{"compound": "SrYScTe4", "space_group": "Pnma, orthorhombic", "method": "HSE06", "calculated bandgap energy [eV]": 1.23}
{"compound": "K2Fe(PO4)2", "space_group": "P-3", "method": "r²SCAN+U shifted to the HSE06 gap", "calculated energy difference ΔE (absorption onset minus band gap) [eV]": 0.00, "direct absorption onset at α = 10 μm⁻¹ [eV]": 0.62, "589 nm absorption coefficient due to k-conserving transitions [per μm]": 0.44, "ideal solar cell efficiency for a 0.5 μm thick absorber with direct absorption only [%]": 13.2}